| formula | method | remark | result |
|---|---|---|---|
| In$_{0.5}$Al$_{0.5}$As$_{0.3125}$P$_{0.6875}$/gallium arsenide heterostructure, strained to GaAs (001) | HSE06 with spin–orbit coupling | - | electron barrier from the first layer into the second layer -0.212 eV; hole barrier from the first layer into the second layer -0.530 eV; calculated E$_{g}$(first layer) 2.05 eV; calculated E$_{g}$(second layer) 1.30 eV |
| InAs$_{0.0625}$P$_{0.9375}$/In$_{0.1875}$Al$_{0.8125}$As heterostructure, strained to InP (001) | HSE06 with spin–orbit coupling | - | electron barrier from the first layer into the second layer 0.507 eV; hole barrier from the first layer into the second layer -0.064 eV; calculated E$_{g}$(first layer) 1.309 eV; calculated E$_{g}$(second layer) 1.753 eV |
| Si0.0625Ge0.9375/Si0.875Ge0.03125Sn0.09375 on Si(001) | HSE06 with spin–orbit coupling | - | electron barrier from the first layer into the second layer -0.383 eV; hole barrier from the first layer into the second layer 0.563 eV; calculated E$_{g}$(first layer) 0.498 eV; calculated E$_{g}$(second layer) 0.678 eV |
| Si$_{0.125}$Ge$_{0.875}$/Si$_{0.25}$Ge$_{0.75}$ heterostructure, strained to Si$_{0.25}$Ge$_{0.75}$ (001) | HSE06 with spin–orbit coupling | - | electron barrier from the first layer into the second layer -0.058 eV; hole barrier from the first layer into the second layer 0.126 eV; calculated E$_{g}$(first layer) 0.856 eV; calculated E$_{g}$(second layer) 0.925 eV |
| Hg0.0625Zn0.6875Cd0.25Se/Zn0.125Mg0.875S0.25Se0.75 on Hg0.4375Cd0.5625S(001) | HSE06 with spin–orbit coupling | - | electron barrier from the first layer into the second layer 0.782 eV; hole barrier from the first layer into the second layer 0.898 eV; calculated E$_{g}$(first layer) 1.699 eV; calculated E$_{g}$(second layer) 3.378 eV |
| Si$_{0.03125}$Ge$_{0.96875}$/Al$_{0.625}$Ga$_{0.375}$P$_{0.75}$Sb$_{0.25}$ heterostructure, strained to ZnS$_{0.625}$Te$_{0.375}$ (110) | HSE06 with spin–orbit coupling | this method failed a lab check: barrier for electrons | electron barrier from the first layer into the second layer 0.044 eV |
| PbHf0.25Ti0.75O3/Y0.5Bi0.5Al0.25Lu0.75O3 on SrTiO3(001) | a dielectric-dependent hybrid with spin–orbit coupling | this method failed a lab check: barrier for electrons | electron barrier from the first layer into the second layer 1.744 eV |
| Cd$_{0.3125}$Mg$_{0.6875}$S/ZnS$_{0.125}$Se$_{0.875}$ heterostructure, strained to Zn$_{0.25}$Mg$_{0.75}$S (001) | HSE06 with spin–orbit coupling | - | electron barrier from the first layer into the second layer 0.023 eV; hole barrier from the first layer into the second layer -1.127 eV; calculated E$_{g}$(first layer) 3.509 eV; calculated E$_{g}$(second layer) 2.406 eV |
| Hg$_{0.25}$Zn$_{0.75}$Te/CdSe$_{0.4375}$Te$_{0.5625}$ heterostructure, strained to Hg$_{0.25}$Zn$_{0.75}$Te (001) | HSE06 with spin–orbit coupling | - | electron barrier from the first layer into the second layer -0.486 eV; hole barrier from the first layer into the second layer 0.324 eV; calculated E$_{g}$(first layer) 1.277 eV; calculated E$_{g}$(second layer) 1.115 eV |
| cadmium telluride/Zn$_{0.1875}$Cd$_{0.0625}$Mg$_{0.75}$Te heterostructure, strained to CdTe (001) | HSE06 with spin–orbit coupling | - | electron barrier from the first layer into the second layer 0.758 eV; hole barrier from the first layer into the second layer 0.436 eV; calculated E$_{g}$(first layer) 1.27 eV; calculated E$_{g}$(second layer) 2.46 eV |
| MgS0.375Se0.5625Te0.0625/Zn0.375Cd0.625Se0.9375Te0.0625 on InP(110) | HSE06 with spin–orbit coupling | - | electron barrier from the first layer into the second layer -0.928 eV; hole barrier from the first layer into the second layer -0.734 eV; calculated E$_{g}$(first layer) 3.208 eV; calculated E$_{g}$(second layer) 1.546 eV |
| Al$_{0.4375}$Ga$_{0.5625}$N/Al$_{0.875}$Ga$_{0.125}$N heterostructure, strained to GaN (0001) | HSE06 with spin–orbit coupling | - | electron barrier from the first layer into the second layer 0.606 eV; calculated E$_{g}$(first layer) 4.003 eV; calculated E$_{g}$(second layer) 4.799 eV |
| Sr$_{0.5}$Pb$_{0.5}$Hf$_{0.5}$Ti$_{0.5}$O$_{3}$/potassium tantalate heterostructure, strained to Sr$_{0.5}$Pb$_{0.5}$Hf$_{0.5}$Ti$_{0.5}$O$_{3}$ (001) | a dielectric-dependent hybrid with spin–orbit coupling | this method failed a lab check: barrier for electrons | electron barrier from the first layer into the second layer -0.675 eV |
| β-Al$_{1.5}$Ga$_{0.5}$O$_{3}$/β-Al$_{0.25}$Ga$_{1.75}$O$_{3}$ heterostructure, strained to β-Al$_{1.25}$Ga$_{0.75}$O$_{3}$ ($\bar{2}$01) | a dielectric-dependent hybrid with spin–orbit coupling | - | electron barrier from the first layer into the second layer -1.102 eV; calculated E$_{g}$(first layer) 6.984 eV; calculated E$_{g}$(second layer) 5.501 eV |
| In$_{0.5}$Al$_{0.25}$Ga$_{0.25}$Sb/aluminum antimonide heterostructure, strained to GaSb (001) | HSE06 with spin–orbit coupling | - | electron barrier from the first layer into the second layer 0.326 eV; hole barrier from the first layer into the second layer 0.461 eV; calculated E$_{g}$(first layer) 0.669 eV; calculated E$_{g}$(second layer) 1.456 eV |
| Zn$_{0.25}$Cd$_{0.75}$Se/Zn$_{0.625}$Cd$_{0.375}$Se$_{0.6875}$Te$_{0.3125}$ heterostructure, strained to Hg$_{0.1875}$Mg$_{0.8125}$Se (001) | HSE06 with spin–orbit coupling | - | electron barrier from the first layer into the second layer 0.360 eV; hole barrier from the first layer into the second layer -0.378 eV; calculated E$_{g}$(first layer) 1.530 eV; calculated E$_{g}$(second layer) 1.512 eV |